Within r2SCAN shifted to the HSE06 gap, GaNaSbH (#156) is found to have a long-wavelength refractive index of 2.91, a high-frequency relative permittivity of 8.49, a refractive index n (λ = 589 nm) of 3.51, a long-wavelength refractive-index anisotropy of 0.664, an optical birefringence at 589 nm of 1.171 and an absorption threshold for vertical transitions at α = 1 μm⁻¹ of 1.82 eV. Al2Ir2Mn2TaTi (#115) was studied in r2SCAN, where its Vzz(Ti) equals -1.28 ×10²¹ V/m², its asymmetry parameter of the electric field gradient at Ti equals 0.60, its abs(CQ) for Ti equals 7.64 MHz, its highest ν_NQR(Ti) equals 1.58 MHz and its Vzz(Ta) equals 1.40 ×10²¹ V/m². the Cu(111)–NiGe(011) (MnP structure) interface was studied in r2SCAN+rVV10, where its work of interfacial separation per unit area equals 2.55 J m⁻², its interfacial work of adhesion (bounded above by 2γ of the metal) equals 2.55 J m⁻², its contact angle θ equals 68 degrees and its interface spacing equals 1.74 angstrom. TaHf4C4N (#87) was studied in r2SCAN, where its net spin moment equals 0.0 Bohr magnetons per atom. Within HSE06, Sn on Bi's site in Bi2Al4O9 (Pbam) is found to have an ε(+/0) − Ev of 1.47 eV, an Ec − ε(+/0) of 2.63 eV, an ε(0/-) − Ev of 2.16 eV and an Ec − ε(0/-) of 1.94 eV. Within HSE06, In6Hf4ZnMg (#12) is found to have a mean density of states in a window of roughly ±0.4 eV centred on EF of 0.311 states/eV per atom and a ΔH_mix relative to MgHf2In3 (Cmmm) and ZnHf2In3 (Cmmm) of 3.507 meV/atom. Within r2SCAN+U, VAl2ZnO6 (#15) is found to have an absolute difference between majority- and minority-spin VBM energies of 1.38 eV and a conduction band edge splitting ΔEc between spin channels of 0.77 eV. VIn2Te4 (#164) was studied in r2SCAN+rVV10, where its average Bader volume per In atom equals 24.6 Å³, its average Bader volume per V atom equals 13.8 Å³ and its average Bader volume per Te atom equals 41.9 Å³.